1. Rb4Sr4AsPBi2 [No. 107]: TM unit cell volume (24 atoms) 1007 Å³
2. AlGaPAs [I212121]: PET-MAD-S 1.6+D3(BJ) (machine-learned potential) unit cell volume (16 atoms) 340.6 Å³, volume per atom 21.29 Å³
3. Pd2Pt3Te [No. 12]: DFT (PBEsol) unit cell volume 192.3 Å³, number of formula units Z 2, volume per atom 16.03 Å³
4. La2Bi2O4I3Br [No. 107]: HSE06+D3 unit cell volume (24 atoms) 605.7 Å³, volume per atom 25.24 Å³
5. Cd8Se3Te5 [P3m1]: DFT (r2SCAN) conventional cell volume 524.8 Å³, number of formula units Z 1
6. LiTiTa3N5 [No. 5]: DFT (r2SCAN) volume of the unit cell 799.2 Å³, number of atoms in the cell 80, volume per atom 9.990 Å³
7. In2Ga2Se3S [No. 42]: DFT (r2SCAN) conventional cell volume (32 atoms) 815.4 Å³
8. OsRuAs4 [No. 10]: DFT (r2SCAN) conventional cell volume 101.9 Å³, number of formula units Z 1, volume per atom 16.98 Å³
9. body-centered cubic aluminium: MACE-MPA-0 (machine-learned potential) conventional cell volume (2 atoms) 33.58 Å³, volume per atom 16.79 Å³
10. Ag2Ga2Te3S [No. 5]: hybrid DFT (HSE06) conventional cell volume 453.8 Å³, number of atoms in the cell 16, volume per atom 28.36 Å³
11. iron difluoride (FeF2) [No. 61]: DFT (r2SCAN) unit cell volume (Z = 4) 133.8 Å³
12. Co3Ir [No. 194]: OFR2 unit cell volume 90.96 Å³, number of atoms in the cell 8
13. NbGa [No. 63]: HSEsol unit cell volume 128.2 Å³, number of formula units Z 4, volume per atom 16.02 Å³
14. kesterite Ag2ZnGeSe4: HSE06+D3 volume of the unit cell (Z = 2) 382.7 Å³
15. cubic gallium(III) antimonide: DFT (r2SCAN) cell volume (Z = 4) 230.7 Å³
16. SrHf3O6 [No. 123]: DFT (PBEsol) unit cell volume (10 atoms) 134.9 Å³